## tetragonal Pd$_6$PtFe [P4/mmm]
LAK results
net magnetic moment: 5.50 μB per formula unit

## orthorhombic BiEuSr$_2$Na$_3$Sb$_2$ [Amm2]
r2SCAN+rVV10 results
magnetic moment per formula unit: 7.00 μB

## PdNi2 [Immm]
PBEsol results
magnetic moment: 1.64 μB/formula unit

## LaPdPt2Au2 [Cmmm]
r2SCAN results
net magnetic moment: 0.00 μB/formula unit

## triclinic OsCoYb$_2$O$_6$ [P-1]
r2SCAN+U results
total magnetic moment: 0.00 μB/formula unit

## monoclinic Zr$_5$S$_2$ [C2/c]
r2SCAN results
magnetic moment: 0.00 μB/formula unit

## hexagonal ReTaN$_2$ [P-6m2]
PBEsol results
magnetic moment: 0.00 μB/formula unit

## Pb4Sn2TaAsO13 [C2]
r2SCANh results
total moment μ$_{tot}$: 0.00 μB per formula unit

## wolframite-type WMgO$_4$
r2SCAN+U results
total spin moment: 0.00 μB/formula unit

## tetragonal ZrYS [P4/nmm]
r2SCAN results
net moment: 0.00 μB/formula unit

## beta-CrPO$_4$
r2SCAN+U results
magnetic moment: 0.00 μB/formula unit

## monoclinic Ni$_3$PaB$_4$O$_{12}$ [C2]
r2SCAN+U results
magnetic moment per formula unit: 5.0 μB